r2SCAN+rVV10 predicts that BOF (Cm) has a volume of the unit cell of 65.88 Å³ and a number of atoms in the cell of 6.
rev-vdW-DF2 gives K4ZnAsP (R3m) a conventional cell volume (hexagonal axes) of 737.0 Å³ and a number of formula units Z of 3.
r2SCAN predicts that WMoN2 (P3m1) has a conventional cell volume of 161.5 Å³ and a number of formula units Z of 4.
r2SCAN+SOC gives Pd3TeSe (R3) a unit cell volume (hexagonal axes, Z = 3) of 302.0 Å³.
BEEF-vdW predicts that NaFeO3 (R-3) has a unit-cell volume (hexagonal axes) of 344.7 Å³ and a number of atoms in the cell of 30.
r2SCAN+rVV10 predicts that KLiI2 (P63/mmc) has a unit cell volume of 274.6 Å³ and a number of formula units Z of 2.
SevenNet-0 (machine-learned potential) gives trigonal BaSi2 (P-3m1) (remark: doubtful: it relaxed to a cell whose proportions differ from the given one's by over 8%) a unit-cell volume (Z = 1) of 76.87 Å³.
PBEsol predicts that ScNi6C2Te2 (Pm) has a volume of the unit cell of 157.3 Å³ and a number of formula units Z of 1.
WC predicts that Au2AgIn (I-4m2) has a unit-cell volume of 144.7 Å³ and a number of formula units Z of 2.
rVV10 predicts that AuSeBr (P-1) has a unit-cell volume (6 atoms) of 170.2 Å³.
HSE03 predicts that TiMnIrRu (P42/mmc) has a cell volume V of 113.7 Å³ and a number of atoms in the cell of 8.
r2SCAN gives Cu8Al (I4/mmm) a volume of the unit cell (18 atoms) of 211.0 Å³ and a volume per atom of 11.72 Å³.
r2SCAN gives ScCoNiAl (F-43m) a cell volume of 217.6 Å³, a number of atoms in the cell of 16 and a volume per atom of 13.60 Å³.
r2SCAN gives Ca3Au7Ge4 (Imm2) a unit-cell volume (Z = 2) of 560.3 Å³ and a volume per atom of 20.01 Å³.
r2SCAN predicts that Pr2Rh3Si (R-3m) has a cell volume V (hexagonal axes) of 330.3 Å³ and a number of atoms in the cell of 18.
GFN1-xTB (tight binding) gives InAl7N2P6 (Pmm2) a cell volume of 320.0 Å³, a number of formula units Z of 1 and a volume per atom of 20.00 Å³.
PBE gives SnSiGe2 (P-4m2) a volume of the conventional unit cell (8 atoms) of 205.7 Å³.
PBEsol gives InNbCu4 (F-43m) a unit cell volume of 331.1 Å³ and a number of formula units Z of 4.
r2SCAN gives Ca5PdAg4 (P4/mmm) a volume of the unit cell (Z = 1) of 242.4 Å³.
r2SCAN+rVV10 predicts that PbTiO4 (P2/c) has a unit cell volume (12 atoms) of 140.9 Å³ and a volume per atom of 11.74 Å³.
r2SCAN predicts that CsNaGeF6 (F-43m) has a volume of the unit cell (Z = 4) of 612.0 Å³.
r2SCAN+rVV10 gives PtTa2Te6 (C2/m) a cell volume V of 494.9 Å³ and a number of formula units Z of 2.
PET-OMat-S (machine-learned potential) gives NaHoS2 (R-3m) (remark: not the ground state) a unit-cell volume (hexagonal axes) of 272.7 Å³ and a number of formula units Z of 3.
PBE+D3(BJ) predicts that ZrSSe (R3m) has a cell volume V (hexagonal axes) of 205.0 Å³, a number of formula units Z of 3 and a volume per atom of 22.78 Å³.
HSE06 predicts that SrCaRu2P2 (Imma) has a unit cell volume of 550.6 Å³ and a number of formula units Z of 4.
r2SCAN predicts that Sr2Pt7Al12 (P-6) has a volume of the unit cell (Z = 1) of 362.9 Å³.
r2SCAN gives LiNbIrAl (F-43m) a cell volume V (Z = 4) of 231.4 Å³ and a volume per atom of 14.46 Å³.
r2SCAN gives TaO(PO4) (P41) a cell volume V of 359.5 Å³ and a number of atoms in the cell of 28.
PBE gives trigonal Te a unit-cell volume of 107.5 Å³ and a number of atoms in the cell of 3.
PBEsol predicts that Sc5AlN6 (Cmmm) has a cell volume (Z = 2) of 258.0 Å³.
PBEsol gives Mg3Ga (Fmmm) a unit cell volume (16 atoms) of 323.1 Å³.
PBEsol predicts that Gd2CuPtAl8Ge4 (C2/m) has a conventional cell volume of 607.5 Å³ and a number of formula units Z of 2.